First-principles data

[r2SCAN] cubic BaKP (space group F-43m): ε∞ (r2SCAN) = 5.44
[r2SCAN] orthorhombic ZnCu2GeO4 (space group Pmn21): ε∞ (r2SCAN) = 6.07
[r2SCAN] Lu2Hf4O11 (space group Cm): ε∞ (r2SCAN) = 4.44
[r2SCAN] monoclinic RbBSe2 (space group C2/c): ε∞ (r2SCAN) = 4.05